Task: estimate the DFT-r2SCAN result for CaPtP (Pmc21).
Answer: calculated band gap with spin-orbit coupling 0.00 eV

Task: estimate the DFT-r2SCAN result for ScHf3Zr2N6 (C2/m).
Answer: calculated band gap with spin-orbit coupling 0.00 eV

Task: estimate the DFT-r2SCAN result for Ca₂Ge₄PtZn₃ (P4̄m2, no. 115).
Answer: calculated band gap with spin-orbit coupling 0.00 eV

Q: What does DFT-HSE06 give for MgRu₂Sb₂ (I4/mmm, no. 139)?
A: The calculated band gap with spin-orbit coupling is 0.00 eV.

Task: estimate the DFT-r2SCAN result for Au₃CaCu (I4mm, no. 107).
Answer: calculated band gap with spin-orbit coupling 0.00 eV

Task: estimate the DFT-r2SCAN result for Au₂Cu₆Rh (Amm2, no. 38).
Answer: calculated band gap with spin-orbit coupling 0.00 eV

Task: estimate the r²SCAN+rVV10 result for Ca₃NiSb₃ (C2/m, no. 12).
Answer: calculated band gap with spin-orbit coupling 0.00 eV

Q: What does DFT-r2SCAN give for LaPd4CuSn2 (R-3m)?
A: The calculated band gap with spin-orbit coupling is 0.00 eV.

Q: What does DFT-r2SCAN give for Bi₃La₂MgRh₄ (P4̄m2, no. 115)?
A: The calculated band gap with spin-orbit coupling is 0.00 eV.

Q: What does DFT-r2SCAN give for Ti3Au2 (I4/mmm)?
A: The calculated band gap with spin-orbit coupling is 0.00 eV.

Task: estimate the DFT-r2SCAN result for C₃Nb₂Ta (C2/m, no. 12).
Answer: calculated band gap with spin-orbit coupling 0.00 eV

Task: estimate the DFT-r2SCAN result for Ge₆PtY₂ (Amm2, no. 38).
Answer: calculated band gap with spin-orbit coupling 0.00 eV

Task: estimate the DFT-r2SCAN result for CrPdTe₃ (R3̄, no. 148).
Answer: calculated band gap with spin-orbit coupling 0.00 eV

Task: estimate the r²SCAN+rVV10 result for AuBiSn₂ (Cmcm, no. 63).
Answer: calculated band gap with spin-orbit coupling 0.00 eV

Q: What does DFT-r2SCAN give for AlPt₂ (Pmma, no. 51)?
A: The calculated band gap with spin-orbit coupling is 0.00 eV.

Q: What does r²SCAN+U give for CoF₆Tl₂ (C2/m, no. 12)?
A: The calculated band gap with spin-orbit coupling is 0.00 eV.

Q: What does DFT-r2SCAN give for Ge₄Ir₄Sr₃ (Immm, no. 71)?
A: The calculated band gap with spin-orbit coupling is 0.00 eV.

Q: What does DFT-r2SCAN give for Au₇CaIn₂Si₂ (C2/m, no. 12)?
A: The calculated band gap with spin-orbit coupling is 0.00 eV.

Task: estimate the DFT-r2SCAN result for N₆Sc₅Ta (C2/m, no. 12).
Answer: calculated band gap with spin-orbit coupling 0.00 eV

Q: What does DFT-r2SCAN give for Ag12Sb4S13 (I-43m)?
A: The calculated band gap with spin-orbit coupling is 0.00 eV.

Q: What does DFT-r2SCAN give for Au12Zn6Ge (R-3)?
A: The calculated band gap with spin-orbit coupling is 0.00 eV.

Q: What does DFT-HSE06 give for Ba₄O₁₂Sn₃V (I4/mmm, no. 139)?
A: The calculated band gap with spin-orbit coupling is 2.85 eV.

Q: What does DFT-r2SCAN give for AgCa₂Sn₂ (C2/m, no. 12)?
A: The calculated band gap with spin-orbit coupling is 0.00 eV.

Task: estimate the DFT-r2SCAN result for Al₃Cu₂Hf₃ (Cmcm, no. 63).
Answer: calculated band gap with spin-orbit coupling 0.00 eV

Q: What does r²SCAN's bands with HSE06's correction to the gap (with spin-orbit coupling) give for Cu2ZnGeTeS3 (Cm) (temperature: 900, carriers: electrons, doping: 19)?
A: The calculated band gap with spin-orbit coupling is 1.16 eV.

Q: What does DFT-r2SCAN give for Fe₈W₃Zr (P3m1, no. 156)?
A: The calculated band gap with spin-orbit coupling is 0.00 eV.

Q: What does DFT-r2SCAN give for HfZrRh2 (Cmcm)?
A: The calculated band gap with spin-orbit coupling is 0.00 eV.

Task: estimate the DFT-r2SCAN result for IrPtSi2 (Pmc21).
Answer: calculated band gap with spin-orbit coupling 0.00 eV

Task: estimate the DFT-HSE06 result for AgAuLa₂Sn₂ (P3m1, no. 156).
Answer: calculated band gap with spin-orbit coupling 0.00 eV

Task: estimate the DFT-r2SCAN result for IrPdV₂ (P4/mmm, no. 123).
Answer: calculated band gap with spin-orbit coupling 0.00 eV

Q: What does DFT-HSE06 give for a random alloy of In2SiGeO7 (C2/m)?
A: The calculated band gap with spin-orbit coupling is 4.26 eV, the calculated least direct gap is 4.28 eV and the calculated gap bowing is 0.17 eV.

Task: estimate the DFT-r2SCAN result for CaIn₉Ir₂ (P6/mmm, no. 191).
Answer: calculated band gap with spin-orbit coupling 0.00 eV